Simulation summary

Ga2PSb [R3m] was studied in PBEsol, where its unit cell volume (hexagonal axes) equals 290.0 Å³ and its number of formula units Z equals 3.

AuGaSTe [I2_12_12_1] was studied in optB88-vdW, where its unit cell volume (Z = 4) equals 418.3 Å³.

Within r2SCAN+rVV10, BaCu2Sb2Se6 [P-1] is found to have a unit cell volume of 330.8 Å³ and a number of formula units Z of 1.

Within MACE-MPA-0 (machine-learned potential), Cr2NiB2 [Immm] is found to have a unit cell volume (10 atoms) of 87.30 Å³.